Crystal, Space group, Case, Theory, Remark, Electronic density of states near the Fermi level (within about 0.2 eV) [states/eV per atom]
hexagonal SnCu3, P63/mmc, +0.75% [1-100]/[11-20] shear strain, AM05, doubtful, 0.287
monoclinic CuV2, P21/m, -, r2SCAN+SOC, -, 1.008